Computed values

| crystal | space group | method | result |
|---|---|---|---|
| C$_{14}$H$_{17}$ClN$_{2}$OS$_{2}$ | P$\bar{1}$ | r²SCAN+rVV10 | CBM effective mass 18.00 mₑ |
| FrNbN$_{2}$ | Fd$\bar{3}$m | HSE06 | computed smallest direct gap 2.585 eV |